{"compound": "CaHfBi₂", "space_group": "R3m", "method": "r2SCAN+rVV10", "Hf NQCC (absolute value) [MHz]": 627, "highest Hf NQR frequency [MHz]": 134}
{"compound": "Cu₂Au₆Al", "space_group": "P4₂/mnm", "method": "r2SCAN", "Al NQCC (absolute value) [MHz]": 2.99, "highest Al NQR frequency [MHz]": 0.898}
{"compound": "YRhInGa4", "space_group": "P4/mmm", "method": "r2SCAN", "In NQCC (absolute value) [MHz]": 118, "highest In NQR frequency [MHz]": 19.6, "principal EFG component V_zz at the Ga site [×10²¹ V/m²]": 13.4, "quadrupole asymmetry parameter for gallium": 0.36, "Ga NQCC (absolute value) [MHz]": 55.3, "highest Ga NQR frequency [MHz]": 28.3}
{"compound": "CaBi2S4", "space_group": "Cmcm", "method": "r2SCAN+rVV10", "Bi NQCC (absolute value) [MHz]": 104, "highest Bi NQR frequency [MHz]": 17.2}
{"compound": "BaCuRuF₇", "space_group": "Cc", "method": "r2SCAN", "Cu NQCC (absolute value) [MHz]": 107, "highest Cu NQR frequency [MHz]": 60.8, "principal EFG component V_zz at the Ru site [×10²¹ V/m²]": -19.9, "quadrupole asymmetry parameter for ruthenium": 0.08, "Ru NQCC (absolute value) [MHz]": 221, "highest Ru NQR frequency [MHz]": 66.4}
{"compound": "Sc₃AuAl₃Ge₂", "space_group": "P6̄2m", "method": "r2SCAN", "Al NQCC (absolute value) [MHz]": 2.56, "highest Al NQR frequency [MHz]": 0.766, "principal EFG component V_zz at the Ge site [×10²¹ V/m²]": -7.09, "quadrupole asymmetry parameter for germanium": 0.00, "Ge NQCC (absolute value) [MHz]": 33.6, "highest Ge NQR frequency [MHz]": 5.60}
{"compound": "Rb₂ZnGeS₄", "space_group": "Fddd", "method": "r2SCAN+rVV10", "Zn NQCC (absolute value) [MHz]": 4.14, "highest Zn NQR frequency [MHz]": 1.23, "principal EFG component V_zz at the Ge site [×10²¹ V/m²]": 0.37, "quadrupole asymmetry parameter for germanium": 0.48, "Ge NQCC (absolute value) [MHz]": 1.74, "highest Ge NQR frequency [MHz]": 0.284}
{"compound": "Sr₂Ni₄BiSb₃", "space_group": "P4̄m2", "method": "r2SCAN", "Bi NQCC (absolute value) [MHz]": 565, "highest Bi NQR frequency [MHz]": 94.1}
{"compound": "K₃Sc₂SbTe₆", "space_group": "C2/m", "method": "r2SCAN+rVV10", "Sb NQCC (absolute value) [MHz]": 42.0, "highest Sb NQR frequency [MHz]": 12.6}
{"compound": "NiVSe₄", "space_group": "P2/m", "method": "r2SCAN+rVV10", "V NQCC (absolute value) [MHz]": 4.98, "highest V NQR frequency [MHz]": 1.05}
{"compound": "NbVPd₆", "space_group": "P4/mmm", "method": "r2SCAN", "V NQCC (absolute value) [MHz]": 2.80, "highest V NQR frequency [MHz]": 0.600}
{"compound": "Ca3ZnIn3Ge2", "space_group": "P-62m", "method": "r2SCAN", "Zn NQCC (absolute value) [MHz]": 0.977, "highest Zn NQR frequency [MHz]": 0.293, "principal EFG component V_zz at the In site [×10²¹ V/m²]": -4.87, "quadrupole asymmetry parameter for indium": 0.08, "In NQCC (absolute value) [MHz]": 91.0, "highest In NQR frequency [MHz]": 15.2}